- monoclinic Rb₃Cu₈S₆ [C2/m]: r²SCAN (remark: metallic, and in good metals electrons carry most of the heat) K/G 2.35, speed of longitudinal sound waves 3.78 km s⁻¹, transverse speed of sound 1.97 km s⁻¹, average acoustic velocity 2.21 km s⁻¹, characteristic Debye temperature Θ 245 K, κ_min 0.60 W/mK
- trigonal BaScV₂O₈ [P-3m1]: r²SCAN formation energy -2.85 eV atom⁻¹
- tetragonal Ni₅GaAl₄ [P4/mmm]: r²SCAN shear modulus G 77.6 GPa, elastic modulus (E) 203 GPa, Poisson ratio 0.31, ρ 6.65 g/cm^3, bulk modulus of elasticity 178 GPa, universal anisotropic index 2.1
- monoclinic Sc₂VNiO₆ [P2₁/c]: PBEsol+DMFT largest paramagnetic-state d-shell local moment at long times 1.832 Bohr magnetons, largest instantaneous d-electron local moment 1.886 Bohr magnetons
- TlPF6 [R-3], on the lattice of TlAsF6: GGA-PBEsol frequency of the lowest Γ-point optical mode (negative values denote imaginary frequencies) 22.98 cm^-1, mean high-frequency relative permittivity 2.210, directionally averaged long-wavelength refractive index 1.487, Δn (n_e − n_o) 0.040
- amorphous SrTiO₃, W on the Ti site (WTi), site average, Fermi energy at the valence band edge, referenced to body-centred cubic W and hexagonal ω-Ti: r²SCAN (remark: the same calculation in HSE06 failed its lab check; a learned potential made the glass) defect formation energy (q = +2) -0.66 eV, defect formation energy (q = +1) 1.93 eV, defect formation energy (q = 0) 4.89 eV, defect formation energy (q = -1) 8.25 eV
- rhombohedral molybdenum trioxide [R3c]: r²SCAN (remark: signs depend on the cell's orientation) ionic Pockels coefficient r51 -20.9 pm/V, ionic Pockels coefficient r33 -15.3 pm/V, ionic Pockels coefficient r22 -11.5 pm/V, ionic Pockels coefficient r13 -8.09 pm/V
- rhombohedral Sn₃As₂Te₂S₄ [R-3m]: r2SCAN with spin–orbit coupling (remark: The undoped crystal's own electrons and holes change the coefficient by 10 μV/K or more up to 10¹⁸ per cm³ at 300 K, up to 10¹⁹ at 600 K and up to 10²⁰ at 900 K, and the second set's often at heavier doping and lower temperature too. Those values hang on the gap, and on giving electrons and holes the same relaxation time. r2SCAN usually makes a gap too narrow. HSE06 gives these bands a gap of 0.18 eV) undoped electrical conductivity over relaxation time along the a axis at 300 K 0.30 ×10¹⁸ per Ω m s, undoped electrical conductivity over relaxation time along the a axis at 600 K 2.2 ×10¹⁸ per Ω m s, undoped electrical conductivity over relaxation time along the a axis at 900 K 5.8 ×10¹⁸ per Ω m s
- monoclinic Rh₃Ir₇ [C2/m]: r²SCAN imaginary part of the interband dielectric function at 3 eV 17, imaginary part of the interband dielectric function at 5 eV 4.5
- MnF4 [I41md]: r2SCAN+U m_h* (ab plane) 7.5 mₑ, m_h* (∥ c) 6.9 mₑ
- orthorhombic Hg₃Zn₃S₄Se₂ [Pmm2], neutral H at an interstitial site (Hᵢ), supercell size: 24 atoms, reference: pure elements: HSE (remark: doubtful: it includes the strain energy of another functional's geometry) formation enthalpy 1.75 eV
- orthorhombic Cs₃NaTe₄ [Immm]: GGA-PBEsol (remark: without LO-TO splitting) ω_max(Γ) 213 cm^-1
- Tl3FeCl6 [Cmc21]: r2SCAN+U+rVV10 normalized first moment of the occupied Cl 3p projected density of states about the VBM -2.20 eV
- tetragonal Sr₂Au₄Zn₃Bi [P-4m2]: r²SCAN real part of the dielectric function at 633 nm -13, ε″(633 nm) 18
- tetragonal Sr₂MnPd₃As₄ [P-4m2]: r²SCAN elastic tensor component C11 129 GPa, elastic tensor component C12 54.2 GPa, elastic tensor component C13 70.8 GPa, elastic tensor component C33 128 GPa, elastic tensor component C44 38.9 GPa, elastic tensor component C66 24.3 GPa
- orthorhombic UFeSi [Pnma]: r²SCAN ρ 10.77 g/cm^3, energy relative to competing phases -2 meV per atom, cohesive energy per atom 5.29 eV atom⁻¹, density of states at the Fermi energy 0.74 per eV per atom
- pyrite-type platinum diantimonide, -2.25% (001) biaxial strain: SevenNet-0 (machine-learned potential) strain energy E_s 8.322 meV per atom, average of the two in-plane principal stresses (tension taken as positive) -2.481 GPa
- HoRuB4 [Pbam]: r²SCAN shear modulus G 193 GPa, elastic modulus (E) 455 GPa, Poisson ratio 0.18, ρ 8.54 g/cm^3, bulk modulus of elasticity 236 GPa, universal anisotropic index 0.06
- pyrochlore Pt₂In₂O₇, mobile holes (h⁺): r2SCAN with spin–orbit coupling Seebeck coefficient at 300 K and a carrier concentration of 1e+18 cm⁻³ 606 μV K⁻¹, Seebeck coefficient at 300 K and a carrier concentration of 1e+19 cm⁻³ 408 μV K⁻¹, Seebeck coefficient at 300 K and a carrier concentration of 1e+20 cm⁻³ 220 μV K⁻¹, Seebeck coefficient at 300 K and a carrier concentration of 1e+21 cm⁻³ 91 μV K⁻¹
- tetragonal Ti₆Al₂C [P4/mmm]: GGA-PBEsol frequency of the lowest Γ-point optical mode (negative values denote imaginary frequencies) 162.1 cm^-1
- rhombohedral Cd₅Zn₂Se₇ [R3m], +0.5% (0001) biaxial strain: optPBE-vdW calculated smallest valence-to-conduction band gap at the same k-point 0.536 eV
- hexagonal SrZnSi [P6₃/mmc]: r²SCAN free-carrier plasma frequency 2.38 eV, rms Fermi velocity ⟨v_F²⟩^(1/2) 4.59 ×10⁵ m/s, resistivity–mean free path product (ρλ) 43.6 ×10⁻¹⁶ Ω m², plasma frequency along the direction where it is lowest 1.57 eV, maximum plasma frequency 2.69 eV, resistivity–mean free path product along the best axis 36.2 ×10⁻¹⁶ Ω m²
- trigonal MgZnSeS [P3m1]: r2SCAN with HSE06 band edges Fermi-level limit for hole doping measured upward from the top of the valence band 0.12 eV, n-type doping limit (E_CBM − E_F) -0.27 eV
- monoclinic CsRbSiTeSe₂ [C2/m]: r2SCAN+rVV10 average Cs Bader charge 0.79 e, average Rb Bader charge 0.81 e, average Si Bader charge 1.83 e, average Te Bader charge -0.91 e, average Se Bader charge -1.26 e